Simulation summary

monoclinic Zn₅Ga₁₆Si₃As₂₄ (P2), (001) slab, slab: large by r²SCAN => energy of hydrogen adsorption with the regularized-restored SCAN (r²SCAN) functional -0.72 eV, energy of oxygen adsorption with the regularized-restored SCAN (r²SCAN) functional 0.59 eV, E_ads(H) − E_ads(O) (r2SCAN) -1.31 eV